DFT results

Pb4TeSe3 in C2/m was studied in PBEsol, where its mean bond length at the Te site for 6-fold coordination equals 3.173 Å and its mean bond length at the Se site for 6-fold coordination equals 3.094 Å.